Calculated properties

PBE0 run on β-Si3N4 (P63/m), Ti on Si's site next to a vacancy of N finished: binding energy (positive if they attract) (Ti_Si(0) + v_N(+3) → Ti_Si–v_N(+3)) = 0.52 eV, binding energy (positive if they attract) (Ti_Si(0) + v_N(+1) → Ti_Si–v_N(+1)) = 1.00 eV, binding energy (positive if they attract) (Ti_Si(0) + v_N(0) → Ti_Si–v_N(0)) = 1.98 eV, binding energy (positive if they attract) (Ti_Si(0) + v_N(-1) → Ti_Si–v_N(-1)) = 2.16 eV, binding energy (positive if they attract) (Ti_Si(-1) + v_N(-1) → Ti_Si–v_N(-2)) = 1.82 eV, binding energy (positive if they attract) (Ti_Si(-1) + v_N(-2) → Ti_Si–v_N(-3)) = 1.31 eV
DFT-r2SCAN run on Y4Mg3Cd (P4/mmm) finished: rms Fermi velocity = 3.68 ×10⁵ m/s, highest plasma frequency = 3.52 eV
rVV10 run on HgP2 (P63/mmc), under an applied pressure of 8 GPa finished: lowest optical phonon at the zone centre (negative if imaginary) = 24.08 cm⁻¹
r²SCAN+rVV10 run on C12H10MnN2O6 (C2/c) finished: field gradient Vzz (N) = -7.72 ×10²¹ V/m², field gradient's asymmetry (N) = 0.10, quadrupole coupling size (N) = 3.82 MHz, highest NQR line (N) = 2.96 MHz, field gradient Vzz (Mn) = 3.54 ×10²¹ V/m², field gradient's asymmetry (Mn) = 0.50